| formula | symmetry | system | theory | Curie temperature T$_{C}$ in the mean-field approximation (linear-response method) [K] |
|---|---|---|---|---|
| RbMnF$_{4}$ | C2/c, no. 15 | transition: Curie | PBE+U linear response, mean field | 99 |
| Cr$_{3}$TiO$_{6}$ | P1, no. 1 | transition: Curie | r2SCAN linear response | 346 |